Computed values

Formula & Space group & Theory & Remark & Net moment [μB/formula unit] \\
\hline
copper(II) metaarsenite & P42/mbc & r2SCAN & - & 1.00 \\
KSrRu3As3 & P4/nmm & r²SCAN+rVV10 & - & 0.00 \\
tetragonal YOF & P4/nmm & r²SCAN+U & - & 0.00 \\
HfZr4C4 & C2/m & r2SCAN & - & 0.00 \\
HgBF4 & C2 & r2SCAN & - & 0.00 \\
TaBP & Pnma & PBE & - & 0.00 \\
OsCrO4 & C2/m & r2SCAN & another spin order may be lower & 1.58 \\
AsTeI & P3m1 & r²SCAN+rVV10 & - & 0.00 \\
Ag2RhCu & P4mm & PBEsol & - & 0.32 \\
FeNbO3F2 & Cmcm & r2SCAN & - & 0.00 \\
Ta2VMnCo2 & C2/m & r2SCAN & doubtful; another spin order may be lower & 3.16 \\
Y2GeS & I41/amd & r2SCAN & - & 0.00 \\